Computed values

## RuCoNaCl6 (C2, No. 5)
r2SCAN+U results
root-mean-square displacement of Na along one axis at 0 K: 0.077 Å
root-mean-square displacement of Co along one axis at 0 K: 0.050 Å
root-mean-square displacement of Ru along one axis at 0 K: 0.039 Å
root-mean-square displacement of Cl along one axis at 0 K: 0.059 Å

## Ga2Hf5N3 (R-3m)
DFT-r2SCAN results
root-mean-square displacement of Ga along one axis at 0 K: 0.045 Å
root-mean-square displacement of Hf along one axis at 0 K: 0.027 Å
root-mean-square displacement of N along one axis at 0 K: 0.050 Å

## Mg2MnO4 (P4122)
r2SCAN+U results
root-mean-square displacement of Mg along one axis at 0 K: 0.048 Å
root-mean-square displacement of Mn along one axis at 0 K: 0.034 Å
root-mean-square displacement of O along one axis at 0 K: 0.051 Å

## Ca3RhO6 (R-3)
DFT-r2SCAN results
root-mean-square displacement of Ca along one axis at 0 K: 0.047 Å
root-mean-square displacement of Rh along one axis at 0 K: 0.031 Å
root-mean-square displacement of O along one axis at 0 K: 0.057 Å

## hexagonal Mn3Ge
DFT-r2SCAN results
root-mean-square displacement of Mn along one axis at 0 K: 0.044 Å
root-mean-square displacement of Ge along one axis at 0 K: 0.040 Å

## half-Heusler SnRhTa
DFT-r2SCAN results
root-mean-square displacement of Ta along one axis at 0 K: 0.028 Å
root-mean-square displacement of Rh along one axis at 0 K: 0.032 Å
root-mean-square displacement of Sn along one axis at 0 K: 0.032 Å

## BaAl4S7 (Pmn21)
DFT-r2SCAN results
root-mean-square displacement of Ba along one axis at 0 K: 0.052 Å
root-mean-square displacement of Al along one axis at 0 K: 0.052 Å
root-mean-square displacement of S along one axis at 0 K: 0.055 Å

## double perovskite WMnBa2O6
r2SCAN+U results
root-mean-square displacement of Ba along one axis at 0 K: 0.036 Å
root-mean-square displacement of Mn along one axis at 0 K: 0.042 Å
root-mean-square displacement of W along one axis at 0 K: 0.026 Å
root-mean-square displacement of O along one axis at 0 K: 0.061 Å

## CsMnF4 (P4/n)
r2SCAN+U results
root-mean-square displacement of Cs along one axis at 0 K: 0.048 Å
root-mean-square displacement of Mn along one axis at 0 K: 0.042 Å
root-mean-square displacement of F along one axis at 0 K: 0.072 Å

## Pd2CaAs2 (I4/mmm, No. 139)
DFT-r2SCAN results
root-mean-square displacement of Ca along one axis at 0 K: 0.056 Å
root-mean-square displacement of Pd along one axis at 0 K: 0.047 Å
root-mean-square displacement of As along one axis at 0 K: 0.043 Å

## Ca2P2Se6 (P2_1/c, No. 14)
DFT-r2SCAN results
root-mean-square displacement of Ca along one axis at 0 K: 0.060 Å
root-mean-square displacement of P along one axis at 0 K: 0.047 Å
root-mean-square displacement of Se along one axis at 0 K: 0.047 Å

## SrBaS2 (R-3m, No. 166)
r2SCAN+rVV10 results
root-mean-square displacement of Ba along one axis at 0 K: 0.039 Å
root-mean-square displacement of Sr along one axis at 0 K: 0.043 Å
root-mean-square displacement of S along one axis at 0 K: 0.055 Å

## gamma-GeSe (P63mc)
r2SCAN+rVV10 results
root-mean-square displacement of Ge along one axis at 0 K: 0.047 Å
root-mean-square displacement of Se along one axis at 0 K: 0.045 Å

## Na2HfCl6 (R-3)
r2SCAN+rVV10 results
root-mean-square displacement of Na along one axis at 0 K: 0.079 Å
root-mean-square displacement of Hf along one axis at 0 K: 0.039 Å
root-mean-square displacement of Cl along one axis at 0 K: 0.063 Å

## marcasite FeS2 (Pnnm)
DFT-r2SCAN results
root-mean-square displacement of Fe along one axis at 0 K: 0.034 Å
root-mean-square displacement of S along one axis at 0 K: 0.041 Å

## CoSb2O6 (P4_2/mnm, No. 136)
r2SCAN+U results
root-mean-square displacement of Co along one axis at 0 K: 0.038 Å
root-mean-square displacement of Sb along one axis at 0 K: 0.028 Å
root-mean-square displacement of O along one axis at 0 K: 0.053 Å